Simulation summary

| formula | space group | system | method | result |
|---|---|---|---|---|
| GaAl3N3As | Amm2 | on the lattice of GaAl3N3P | DFT (LDA) | computed band gap 0.00 eV |
| rhombohedral copper antimony ditelluride (CuSbTe2) | R-3m, No. 166 | - | DFT (r2SCAN) | computed least direct gap 0.56 eV |